When Sc3Pt5 in Cmmm is calculated with r2SCAN, the G-modulus is 43.5 GPa, the Young's modulus E is 120 GPa, the lateral contraction ratio ν is 0.38, the density is 13.8 g/cm³, the modulus of hydrostatic compression is 169 GPa and the universal anisotropy is 1.8.

When HgAsP in Cm is calculated with r2SCAN+rVV10, the G-modulus is 20.9 GPa, the Young's modulus E is 53.5 GPa, the lateral contraction ratio ν is 0.28, the density is 7.45 g/cm³, the modulus of hydrostatic compression is 30.4 GPa and the universal anisotropy is 3.3.

We ran r2SCAN on La6MgAg5 in Immm and found that its G-modulus is 16.7 GPa, its Young's modulus E is 45.2 GPa, its lateral contraction ratio ν is 0.35, its density is 6.84 g/cm³, its modulus of hydrostatic compression is 50.5 GPa and its universal anisotropy is 0.80.

When NbCo2Al3 in P4/mmm is calculated with r2SCAN, the G-modulus is 111 GPa, the Young's modulus E is 272 GPa, the lateral contraction ratio ν is 0.23, the density is 6.15 g/cm³, the modulus of hydrostatic compression is 166 GPa and the universal anisotropy is 0.26.

When Mg18GeSe6S13 in R-3 is calculated with r2SCAN+rVV10, the G-modulus is 53 GPa and the Young's modulus E is 130 GPa.

We ran r2SCAN on YRuSn in P4/nmm and found that its G-modulus is 41.4 GPa, its Young's modulus E is 108 GPa, its lateral contraction ratio ν is 0.30, its density is 7.50 g/cm³, its modulus of hydrostatic compression is 88.6 GPa and its universal anisotropy is 1.8.

When AgCrS2 in R-3m is calculated with r2SCAN, the G-modulus is 21.5 GPa, the Young's modulus E is 59.1 GPa, the lateral contraction ratio ν is 0.37, the density is 4.75 g/cm³, the modulus of hydrostatic compression is 70.7 GPa and the universal anisotropy is 11.

We ran r2SCAN on Fe5Al6 in I4/mmm and found that its G-modulus is 99 GPa and its Young's modulus E is 234 GPa.

When ScCu2Zn4 in I4/mmm is calculated with r2SCAN, the G-modulus is 53 GPa and the Young's modulus E is 137 GPa.

We ran r2SCAN on Ba8Ga2Ge in C2/m and found that its G-modulus is 7.7 GPa, its Young's modulus E is 19.4 GPa, its lateral contraction ratio ν is 0.27, its density is 4.58 g/cm³, its modulus of hydrostatic compression is 12.6 GPa and its universal anisotropy is 1.8.

We ran r2SCAN on ScMn2BC in Cmcm and found that its G-modulus is 110 GPa and its Young's modulus E is 272 GPa.

When Pb2MgUO6 in P21/c is calculated with r2SCAN, the G-modulus is 42 GPa and the Young's modulus E is 109 GPa.